{"compound": "Cd3ZnO4", "space_group": "P-43m", "method": "r²SCAN+SOC", "remark": "The undoped crystal's own electrons and holes change the coefficient by 10 μV/K or more up to 10¹⁹ per cm³ at 300 K, up to 10²⁰ at 600 K and up to 10²⁰ at 900 K, and the second set's often at heavier doping and lower temperature too. Those values, of which some even have their sign reversed, hang on the gap, and on giving electrons and holes the same relaxation time. r2SCAN usually makes a gap too narrow. HSE06 gives these bands a gap of 1.21 eV", "Seebeck coefficient S of the undoped material at room temperature [μV K⁻¹]": -235, "Seebeck coefficient S of the undoped material at 600 K [μV K⁻¹]": -125, "Seebeck coefficient S of the undoped material at 900 K [μV K⁻¹]": -97}
{"compound": "Sc2Ni4GaSi3", "space_group": "No. 115", "method": "r2SCAN meta-GGA", "theoretical bandgap [eV]": 0.00}
{"compound": "La9AlSn2", "space_group": "No. 123", "system": "neutral La monovacancy (site 2 of 4), 24-atom cell", "method": "r²SCAN+SOC", "density of states within about 0.4 eV of the Fermi energy [states/eV per atom]": 1.148}
{"compound": "HfPtSi", "space_group": "F-43m", "method": "DFT (PBEsol)", "v_L (polycrystal) [km s⁻¹]": 4.738, "polycrystalline transverse sound velocity [km s⁻¹]": 2.426, "θ_D from elastic constants [K]": 306.9}
{"compound": "AgBi2InS5", "space_group": "No. 36", "system": "interstitial H", "method": "HSE06 hybrid DFT", "(1+/1-) charge transition level above the VBM [eV]": 1.61, "(1+/1-) charge transition level below the CBM [eV]": 0.26}
{"compound": "SrNiSi", "space_group": "No. 129", "method": "HSE06 hybrid DFT", "stiffness matrix element C33 [GPa]": 36.06, "stiffness matrix element C44 [GPa]": 16.29, "Poisson's ratio ν_H in the Hill approximation": 0.205, "v_L (polycrystal) [km s⁻¹]": 3.799, "polycrystalline transverse sound velocity [km s⁻¹]": 2.314, "θ_D from elastic constants [K]": 265.5}
{"compound": "HfN", "space_group": "No. 194", "system": "started as P63/mmc", "method": "revTPSS", "remark": "doubtful", "Fermi-surface average of v_F [10⁵ m/s]": 5.144}
{"compound": "Sc6WO12", "space_group": "No. 148", "system": "(0001) surface plane", "method": "r2SCAN meta-GGA", "surface ionization potential (IP) [eV]": 7.06}
{"compound": "LaIr2Sn2", "space_group": "No. 11", "method": "r2SCAN meta-GGA", "stiffness coefficient c11 [GPa]": 164, "stiffness coefficient c12 [GPa]": 94.0, "stiffness coefficient c13 [GPa]": 112, "stiffness coefficient c22 [GPa]": 167, "stiffness coefficient c23 [GPa]": 126, "stiffness coefficient c33 [GPa]": 155}
{"compound": "NaScRh2", "space_group": "No. 225", "system": "spin-orbit: if heavy", "method": "r²SCAN with the coupling to phonons", "Sommerfeld coefficient γ (r2SCAN, SOC-corrected where applicable) [mJ/(mol K²)]": 5.34}
{"compound": "Lu2CI2", "space_group": "No. 166", "method": "r²SCAN+rVV10", "theoretical bandgap [eV]": 0.65}
{"compound": "Ta2FeIr9", "space_group": "No. 123", "method": "r²SCAN+SOC", "m_orb(Fe) for M ∥ c [μB]": 0.088, "m_orb(Ta) for M ∥ a [μB]": 0.002, "m_orb(Fe) for M ∥ a [μB]": 0.091}
{"compound": "Ho3Au3Sb4", "space_group": "No. 220", "method": "r2SCAN meta-GGA", "average volume per atom [A^3/atom]": 23.9}
{"compound": "Rb3BP2", "space_group": "No. 15", "method": "r²SCAN+rVV10", "stiffness coefficient c44 [GPa]": 10.8, "stiffness coefficient c55 [GPa]": 12.5, "stiffness coefficient c66 [GPa]": 7.5, "stiffness coefficient c15 [GPa]": -6.7, "stiffness coefficient c25 [GPa]": 2.1, "stiffness coefficient c35 [GPa]": 1.3}
{"compound": "MgZrNi", "space_group": "No. 63", "method": "r2SCAN meta-GGA", "remark": "metallic, and in good metals electrons carry most of the heat", "B/G ratio": 1.89, "longitudinal wave speed c_L [km s⁻¹]": 5.03, "transverse sound velocity [km s⁻¹]": 2.80, "average sound velocity [km s⁻¹]": 3.12, "Debye temperature (Θ_D) [K]": 351, "amorphous limit of the lattice thermal conductivity [W/m·K]": 0.85}
{"compound": "ZnCrO3", "space_group": "No. 148", "method": "SevenNet-0 (machine-learned potential)", "average volume per atom [A^3/atom]": 10.4}
{"compound": "AgZn2AlSe4", "space_group": "No. 82", "method": "r²SCAN+rVV10", "ΔH_f [eV atom⁻¹]": -0.75}
{"compound": "Rb2AgPBr6", "space_group": "No. 225", "method": "r²SCAN+rVV10", "average volume per atom [A^3/atom]": 30.1}
{"compound": "Mn5VO8", "space_group": "No. 12", "method": "r²SCAN+U", "effective density of states in the valence band at room temperature [cm⁻³]": 8.9e+19, "valence-band separation E_v1 − E_v2 within the VBM spin channel [eV]": 0.08, "energy distance to the opposite-spin VBM [eV]": 0.08}
{"compound": "Hf3Ti3GaSb2", "space_group": "No. 189", "method": "r2SCAN meta-GGA", "Sb-site V_zz [×10²¹ V/m²]": -0.21, "η_Q(Sb)": 0.00, "size of the Sb NMR quadrupolar coupling C_Q [MHz]": 2.80, "maximum antimony nuclear quadrupole resonance (NQR) frequency [MHz]": 0.839}
{"compound": "P3121 Se(10-10) on P21/c HfO2(10-1)", "method": "r²SCAN+rVV10", "interface separation energy [J m⁻²]": 0.507, "minimum interfacial distance [angstrom]": 2.05, "dipole-induced potential shift at the interface [eV]": -0.0581}
{"compound": "Sc2ZrZn", "space_group": "No. 44", "method": "r2SCAN meta-GGA", "ΔH_f [eV atom⁻¹]": -0.15}
{"compound": "V2WTa2", "space_group": "No. 166", "method": "vdW-DF-cx", "theoretical bandgap [eV]": 0.00}
{"compound": "YbBe2H6", "space_group": "No. 2", "method": "r2SCAN meta-GGA", "Yb 5d PDOS at E_F (states/eV/Yb atom)": 0.003, "Yb 4f PDOS at E_F (states/eV/Yb atom)": 0.43, "H 1s PDOS at E_F (states/eV/H atom)": 0.001}